Computed values

Formula  Symmetry  Theory  Spin Hall conductivity σ_SH from the HSE06 hybrid functional [ħ/e S/cm]  σ_SH (HSE06, spin ∥ spin current) [ħ/e S/cm]
rhombohedral Pt2CsTe3  R-3m  HSE06, intrinsic part, bands filled at 300 K  -4  4